Simulation summary

Calculations on B2SeS2 [P21/m] with r2SCAN+rVV10 yield a cell volume per atom of 21.9 Å3/atom.

Calculations on CsPbBO3 [P213] with HSE06 yield a cell volume per atom of 21.9 Å3/atom.